DFT results

ScNi4Sn(110) (space group F-43m), terminated by half a layer of Ni over ScNi2Sn by DFT (r2SCAN) => tensile surface stress averaged over directions 1.8 N/m